DFT results

## Pt<sub>2</sub>AuGe<sub>4</sub> (space group C2/m, monoclinic)
r²SCAN results
states at the Fermi level: 0.29 per eV per atom